Computed values

Sn₂PdRhBa in P4/nmm
functional: PBEsol+SOC
critical temperature for superconductivity with Coulomb parameter μ* = 0.10: 0.18 K
critical temperature for superconductivity with Coulomb parameter μ* = 0.16: 0.00 K

Ni₂TiMg₃ in Fd3̄m
functional: r²SCAN
critical temperature for superconductivity with Coulomb parameter μ* = 0.10: 0.00 K
critical temperature for superconductivity with Coulomb parameter μ* = 0.16: 0.00 K